Compound & Space group & Theory & Result \\
\hline
Cu3Pt & Fm-3m & LDA & density of states within about 0.2 eV of the Fermi level 0.320 states/eV per atom; mean Fermi velocity 7.497 10⁵ m/s \\
WNbMo2 & P2/m & PBEsol & density of states within about 0.2 eV of the Fermi level 0.462 states/eV per atom; mean Fermi velocity 7.531 10⁵ m/s; shear modulus (Hill average) 117.7 GPa; Young's modulus (Hill average) 307.7 GPa; Drude plasma energy (mean over directions) 7.368 eV; resistivity times mean free path, ρλ (mean over directions) 8.446 10⁻¹⁶ Ω m² \\